r²SCAN predicts that K$_{4}$LiNp$_{3}$O$_{12}$ [No. 229] has a conduction-band density-of-states effective mass of 28 m₀, an effective density of states for electrons at room temperature of 3.8e+21 cm⁻³, an energy separation to the next conduction band of the same spin of 0.48 eV, a hole density-of-states effective mass of 30 m₀, an effective DOS N$_{v}$ (T = 300 K) of 4.1e+21 cm⁻³ and a separation of the two highest valence bands in the VBM spin channel of 0.73 eV.
r2SCAN+rVV10 predicts that Rb$_{3}$PmTb$_{2}$Se$_{6}$ [No. 12] has a conduction-band density-of-states effective mass of 1.3 m₀, an effective density of states for electrons at room temperature of 3.8e+19 cm⁻³, an energy distance from the lowest conduction band to the next of 0.34 eV, a hole effective mass m$_{h}$* of 0.74 m₀, a hole density-of-states effective mass of 1.4 m₀ and an effective DOS N$_{v}$ (T = 300 K) of 4.3e+19 cm⁻³.
r2SCAN+rVV10 predicts that Li$_{3}$Mg$_{5}$PbBi$_{3}$ [No. 160] has a conduction-band density-of-states effective mass of 0.65 m₀, an effective density of states for electrons at room temperature of 1.3e+19 cm⁻³, an energy distance from the lowest conduction band to the next of 0.28 eV, a hole effective mass m$_{h}$* of 0.47 m₀, a hole density-of-states effective mass of 1.2 m₀ and an effective DOS N$_{v}$ (T = 300 K) of 3.1e+19 cm⁻³.
r²SCAN gives lead thiohypodiphosphate (Pb$_{2}$P$_{2}$S$_{6}$) [No. 14] a conduction-band density-of-states effective mass of 1.8 m₀, an effective density of states for electrons at room temperature of 6.2e+19 cm⁻³, an energy distance from the lowest conduction band to the next of 0.07 eV, a hole effective mass m$_{h}$* of 2.0 m₀, a hole density-of-states effective mass of 5.3 m₀ and an effective DOS N$_{v}$ (T = 300 K) of 3.1e+20 cm⁻³.
r2SCAN+U+rVV10 gives Mn(HF2)F3 [C2/c] a conduction-band density-of-states effective mass of 7.1 m₀, an effective density of states for electrons at room temperature of 4.8e+20 cm⁻³, an energy separation to the next conduction band of the same spin of 1.23 eV, an E$_{CBM}$(opposite spin) − E$_{CBM}$ of 1.39 eV, a hole effective mass m$_{h}$* of 7.1 m₀ and a hole density-of-states effective mass of 4.8 m₀.
r²SCAN gives SrMgAmRuO6 [Pc] a conduction-band density-of-states effective mass of 6.0 m₀, an effective density of states for electrons at room temperature of 3.6e+20 cm⁻³, an energy separation to the next conduction band of the same spin of 0.00 eV, an E$_{CBM}$(opposite spin) − E$_{CBM}$ of 2.28 eV, a hole effective mass m$_{h}$* of 3.4 m₀ and a hole density-of-states effective mass of 2.2 m₀.
r2SCAN+rVV10 gives C5H8S2 [P21/c] a conduction-band density-of-states effective mass of 5.4 m₀, an effective density of states for electrons at room temperature of 3.2e+20 cm⁻³, an energy distance from the lowest conduction band to the next of 0.00 eV, a hole effective mass m$_{h}$* of 7.1 m₀, a hole density-of-states effective mass of 8.1 m₀ and an effective DOS N$_{v}$ (T = 300 K) of 5.8e+20 cm⁻³.
r²SCAN gives Sr$_{2}$Ag$_{2}$TeSeF$_{2}$ [No. 99] a conduction-band density-of-states effective mass of 0.30 m₀, an effective density of states for electrons at room temperature of 4.1e+18 cm⁻³, an energy distance from the lowest conduction band to the next of 1.81 eV, a hole effective mass m$_{h}$* of 0.74 m₀, a hole density-of-states effective mass of 4.3 m₀ and an effective DOS N$_{v}$ (T = 300 K) of 2.2e+20 cm⁻³.
r²SCAN predicts that K$_{5}$Hf$_{2}$F$_{13}$ [No. 12] has a conduction-band density-of-states effective mass of 0.63 m₀, an effective density of states for electrons at room temperature of 1.3e+19 cm⁻³, an energy distance from the lowest conduction band to the next of 0.39 eV, a hole effective mass m$_{h}$* of 27 m₀, a hole density-of-states effective mass of 23 m₀ and an effective DOS N$_{v}$ (T = 300 K) of 2.7e+21 cm⁻³.
r²SCAN gives Y$_{4}$Ti$_{3}$SnO$_{14}$ [No. 166] a conduction-band density-of-states effective mass of 4.4 m₀, an effective density of states for electrons at room temperature of 2.3e+20 cm⁻³, an energy distance from the lowest conduction band to the next of 0.00 eV, a hole effective mass m$_{h}$* of 1.8 m₀, a hole density-of-states effective mass of 7.5 m₀ and an effective DOS N$_{v}$ (T = 300 K) of 5.2e+20 cm⁻³.
r²SCAN gives Cs$_{3}$ClF$_{6}$ [No. 71] a conduction-band density-of-states effective mass of 10 m₀, an effective density of states for electrons at room temperature of 7.9e+20 cm⁻³, an energy distance from the lowest conduction band to the next of 0.04 eV, a hole effective mass m$_{h}$* of 16 m₀, a hole density-of-states effective mass of 18 m₀ and an effective DOS N$_{v}$ (T = 300 K) of 1.9e+21 cm⁻³.
r2SCAN+U predicts that K$_{4}$NiF$_{6}$ [No. 167] has a conduction-band density-of-states effective mass of 24 m₀, an effective density of states for electrons at room temperature of 3e+21 cm⁻³, an energy separation to the next conduction band of the same spin of 0.00 eV, an E$_{CBM}$(opposite spin) − E$_{CBM}$ of 0.22 eV, a hole effective mass m$_{h}$* of 42 m₀ and a hole density-of-states effective mass of 31 m₀.
r2SCAN+rVV10 predicts that ordered RbCaSb$_{0.5}$P$_{0.5}$ [No. 99] has a conduction-band density-of-states effective mass of 0.31 m₀, an effective density of states for electrons at room temperature of 4.3e+18 cm⁻³, an energy distance from the lowest conduction band to the next of 0.53 eV, a hole effective mass m$_{h}$* of 3.3 m₀, a hole density-of-states effective mass of 13 m₀ and an effective DOS N$_{v}$ (T = 300 K) of 1.2e+21 cm⁻³.
r2SCAN+U gives NaCeP$_{4}$O$_{12}$ [No. 14] a conduction-band density-of-states effective mass of 33 m₀, an effective density of states for electrons at room temperature of 4.7e+21 cm⁻³, an energy separation to the next conduction band of the same spin of 0.00 eV, an E$_{CBM}$(opposite spin) − E$_{CBM}$ of 0.88 eV, a hole density-of-states effective mass of 22 m₀ and an effective DOS N$_{v}$ (T = 300 K) of 2.5e+21 cm⁻³.
r2SCAN+rVV10 gives RbBiMnSe$_{3}$ [No. 11] a conduction-band density-of-states effective mass of 0.84 m₀, an effective density of states for electrons at room temperature of 1.9e+19 cm⁻³, an energy separation to the next conduction band of the same spin of 0.09 eV, a hole effective mass m$_{h}$* of 2.6 m₀, a hole density-of-states effective mass of 2.9 m₀ and an effective DOS N$_{v}$ (T = 300 K) of 1.3e+20 cm⁻³.
r2SCAN+rVV10 gives SrSb$_{2}$S$_{4}$ [No. 14] a conduction-band density-of-states effective mass of 2.9 m₀, an effective density of states for electrons at room temperature of 1.2e+20 cm⁻³, an energy distance from the lowest conduction band to the next of 0.00 eV, a hole effective mass m$_{h}$* of 2.0 m₀, a hole density-of-states effective mass of 3.2 m₀ and an effective DOS N$_{v}$ (T = 300 K) of 1.4e+20 cm⁻³.